DFT results

compound; space group; system; theory; remark; result
Rb₂GeCl₄Br₂; I4/mmm, #139; Te on the Cl site, 1/16 substitution; r²SCAN+rVV10; -; "calculated widest gap in the density of states around E_F 0.603 eV; calculated HOMO-LUMO gap 0.603 eV"
Sr₃ZnGa; Cmcm, #63; -; r²SCAN+rVV10; -; "Ga quadrupolar coupling constant C_Q (absolute value) 4.10 MHz; highest pure quadrupole resonance frequency of gallium 2.10 MHz"
SbTe₃; P4/mmm, #123; -; r²SCAN+rVV10; -; worst-axis resistivity scaling figure of merit ρ_0 × λ 8.11 ×10⁻¹⁶ Ω m²
3R-AgCrO₂; -; at 600 kelvin; r²SCAN+U; -; "100 × F_cubic/F_harmonic at classical thermal displacements 22; percentage of the inverse lifetime of heat-carrying phonons due to four-phonon collisions 19; percentage contribution of tunneling to thermal conductivity 1"
HfSiO₄; I4₁/amd, #141; Al on the Si site complexed with Y on the Hf site; HSE06; the host may rearrange around Al_Si–Y_Hf(+1); "(+1/-1) transition level above the valence band 0.47 eV; (+1/-1) transition level below the conduction band 6.77 eV"
film of P6/mmm SrPd₅ (0001) on P6₃/mmc Na₃Sb (0001); -; -; r²SCAN+rVV10; -; "shortest interfacial contact distance 2.80 Å; interface dipole 3.22 eV"
quartz (SiO₂); P3₂21, #154; Mg on the Si site complexed with Zr on the Si site; HSE06; "Mg_Si–Zr_Si(0) has rearranged away from the named sites; the host may rearrange around Mg_Si–Zr_Si(0); the host may rearrange around Mg_Si(+1); a lower state of Mg_Si(+1) may be missing"; binding energy E_b (positive = bound) for Fermi energy at the valence band edge 0.89 eV
NaZnP; P4/nmm; O on P's site; HSE06; -; "(+1/-1) transition level above the valence band 1.34 eV; (+1/-1) transition level below the conduction band 0.43 eV"